Calculated properties

BiNiSe (P2_13, cubic), (201) slab, Ni-terminated, with BiSe2 beneath
functional: r2SCAN meta-GGA
Ni surface-atom displacement along the outward normal, referenced to the slab center: -1.24 Å

Ta2W3Mo2 (R-3m, rhombohedral)
functional: r2SCAN meta-GGA
average atomic basin volume of tantalum from Bader analysis: 14.6 Å³
average atomic basin volume of tungsten from Bader analysis: 17.6 Å³
average atomic basin volume of molybdenum from Bader analysis: 16.1 Å³

Rb2U2SnSe6 (C2/m, monoclinic)
functional: r2SCAN+rVV10
band center ε_5s − EF of occupied Sn states: -5.68 eV
per-atom electron population of the occupied Sn(5p) states: 1.6
per-atom electron population of the occupied Se(4p) states: 4.6
band center ε_4p − EF of occupied Se states: -2.79 eV

zirconium on cadmium selenide (0001)
functional: r2SCAN with HSE06 band edges
remark: this method failed a lab check: a barrier's change between two contacts on one III–V crystal; this method failed a lab check: a barrier's change between two nitrides or other such compounds on Si or Ge
n-type barrier height: -0.65 eV
p-type barrier height: 2.07 eV

Ce6Pd6P17 (I-43m, cubic)
functional: r2SCAN meta-GGA
net magnetization: 0.13 T
spin polarization ratio at the Fermi level: 19 %

CaLaRh2In4 (Amm2, orthorhombic)
functional: r2SCAN meta-GGA
modulus of rigidity: 29.3 GPa
Young's modulus: 78.1 GPa
Poisson's ratio (μ): 0.33
theoretical density: 7.72 g/cc
K: 77.4 GPa
Ranganathan–Ostoja-Starzewski anisotropy index: 1.6

Am2AlH7 (C2/c, monoclinic)
functional: r2SCAN meta-GGA
average Bader charge of Am: 1.39 e
average Bader charge of Al: 2.32 e
average Bader charge of H: -0.73 e

Zn3ScAlO6 (R3m, rhombohedral)
functional: r2SCAN meta-GGA
bandgap (r2SCAN, SOC not included): 2.61 eV